Computed values

We ran r2SCAN and r2SCAN+rVV10 on Ga2TeS2 (#109) (remark: signs depend on the cell's orientation) and found that its EO coefficient r33 is -1.50 pm/V, its EO coefficient r13 is 0.56 pm/V and its EO coefficient r51 is 0.43 pm/V. We ran HSE06 hybrid DFT on Al on the Sc site next to N on the O site (Al_{Sc}–N_{O}) in bixbyite Sc2O3 and found that its defect magnetic moment μ in the q = +4 state is 1 Bohr magnetons, its defect magnetic moment μ in the q = +2 state is 1 Bohr magnetons, its defect magnetic moment μ in the q = 0 state is 1 Bohr magnetons and its defect magnetic moment μ in the q = -1 state is 0 Bohr magnetons.